crystal, space group, case, functional, remark, result
hexagonal InGaO3(11-20)/cubic GaAs(110) junction, -, -, r2SCAN+rVV10, -, interface separation energy 1.09 J/m2; shortest interatomic distance across the interface 1.82 angstrom; interface dipole -0.91 eV
KPtO6I, P312, "(11-20) surface, 10.4 Å film", DFT-HSE06, -, mean distance to the closest neighbouring atom 1.943 angstrom; film thickness t from the outermost nuclear positions 10.26 angstrom; minimum atomic pair distance r_min 1.753 angstrom
Al0.68Ti0.19Ba0.13O1.53 glass, -, -, r2SCAN+rVV10, a learned potential made the glass; this method failed its lab check; its conductivities tend to be low, k_AF (T = 600 K) 1.27 W/m-K
Al2GaSc3, "P4/mmm, No. 123", -, DFT-r2SCAN, -, abs(C_Q) for Al 0.255 MHz; highest Al NQR frequency 0.077 MHz
YZrF7, P21, -, DFT-r2SCAN, -, rigidity modulus 32 GPa; Young's modulus E 79 GPa
AuInZr, "F-43m, No. 216", point defect C_In, r2SCAN with HSE06 band edges, -, unpaired electron count at charge +1 0.00; unpaired electron count at charge 0 1; unpaired electron count at charge -1 0.00; unpaired electron count at charge -2 1
PZT 60/40, "R3m, No. 160", -, DFT-r2SCAN, -, atomic volume 13.8 Å3/atom
Ge2O5Sr, "Cmce, No. 64", -, DFT-r2SCAN, -, max. phonon frequency 897 cm⁻¹; phonon band center 386 cm⁻¹; Θ_D from the first moment of the phonon DOS 740 K; largest gap in the phonon spectrum 7 cm⁻¹; zero-point vibrational energy 71.7 meV per atom; specific heat at constant volume at 298 K 0.469 J/g·K
AuLa4SeTe2, "P2/m, No. 10", -, r2SCAN+rVV10, -, worst-axis ρ_0λ 42.9 ×10⁻¹⁶ Ω m²
Bi6S5Se2Te4Zn2, "P-3m1, No. 164", start: r²SCAN, G₀W₀@r2SCAN, -, minimum direct gap from r²SCAN-based G₀W₀ 1.17 eV; minimum direct gap minus fundamental gap from G0W0 on top of r2SCAN 0.00 eV
SrSnSiO5, C2/c, electrons, r2SCAN with spin–orbit coupling, -, 600 K Seebeck coefficient when doped to 1e+18 carriers per cubic centimeter -477 uV/K; 600 K Seebeck coefficient when doped to 1e+19 carriers per cubic centimeter -282 uV/K; 600 K Seebeck coefficient when doped to 1e+20 carriers per cubic centimeter -113 uV/K
HfZr4Zn5, P4/mmm, "(110) surface, 9.3 Å film", HISS, -, theoretical band gap E_g 0.00 eV
Ca2ScBiO6, Fm-3m, on the lattice of Sr2ScBiO6, MS2, -, theoretical band gap E_g 2.75 eV
As3CdCsMg3, "Pmm2, No. 25", -, evGW0@PBEsol, -, theoretical widest band gap in the vicinity of the Fermi level 1.542 eV; theoretical E_LUMO − E_HOMO 1.542 eV
P14Sr3, "P2_1/c, No. 14", "point defect S_P, 4e (0.43, 0.55, 0.82)", r2SCAN with HSE06 band edges, further charges may be stable, emission bandwidth at 300 K for hole capture by a center of charge 0 0.46 eV
Y5Ga2Sn2, Cmce, -, DFT-r2SCAN, -, atomic volume 26.9 Å3/atom
trinickel silicide(110) surface, "Pm-3m, No. 221", "outermost layer a half-occupied layer of Ni, subsurface NiSi", DFT-r2SCAN, -, isotropic surface stress f (tensile positive) 1.8 N/m
magnesium hexafluorotitanate, "R-3, No. 148", absolute temperature 300 K, DFT-r2SCAN, -, phonon frequency below which 50% of the heat is carried for a grain size of 100 nm 104 cm⁻¹; phonon frequency below which 90% of the heat is carried for a grain size of 100 nm 359 cm⁻¹
calcium chromite(001) surface, "Pnma, No. 62", "outermost layer O, subsurface CaO", r2SCAN+U, -, theoretical surface bandgap E_g 1.43 eV
Sr2ZrPbO6, Pmna, -, DFT-HSE06, -, ρ 6.666 g/cm^3; mean distance to the closest neighbouring atom 2.187 angstrom; lattice parameter a 5.858 angstrom; lattice parameter b 8.255 angstrom; c-axis lattice parameter 5.869 angstrom
magnesium sesquicarbide, "Pnnm, No. 58", -, DFT-r2SCAN, -, mean CLTE (100 K) 1.8 ×10⁻⁶ K⁻¹; mean CLTE (200 K) 5.9 ×10⁻⁶ K⁻¹; mean CLTE (300 K) 8.0 ×10⁻⁶ K⁻¹; mean CLTE (400 K) 9.0 ×10⁻⁶ K⁻¹; mean CLTE (500 K) 9.6 ×10⁻⁶ K⁻¹; mean CLTE (700 K) 10.2 ×10⁻⁶ K⁻¹
BaGeS4Si, "P2_1/m, No. 11", "point defect V_S, Wyckoff position 4f (0.29, 0.5, 0.59)", DD-RSH-CAM, further charges may be stable, (2+/0) transition level above the valence band 1.74 eV; (2+/0) transition level below the conduction band 2.25 eV; (0/1−) acceptor level above the valence band 3.19 eV; (0/1−) acceptor level below the conduction band 0.81 eV; (1−/2−) double acceptor level above the valence band 3.59 eV; (1−/2−) double acceptor level below the conduction band 0.41 eV
NiPd6V2, "Fmmm, No. 69", -, DFT-r2SCAN, -, V 3d partial density of states at the Fermi level per eV per V atom 1.25; Ni 3d partial density of states at the Fermi level per eV per Ni atom 0.92; Pd 4d partial density of states at the Fermi level per eV per Pd atom 0.34
Cd6O8Ti, "Fm-3m, No. 225", -, DFT-r2SCAN, -, atomic volume 13.4 Å3/atom